{"formula": "KSr2AtO6", "sg": "R-3", "xc": "r2SCAN meta-GGA", "electron effective mass in the ab plane [m0]": 0.93, "conduction-band effective mass along c [m0]": 0.74}
{"formula": "Ba2Eu2ZnPtO8", "sg": "Pnma", "xc": "r2SCAN meta-GGA", "electron m* (∥ b) [m0]": 13}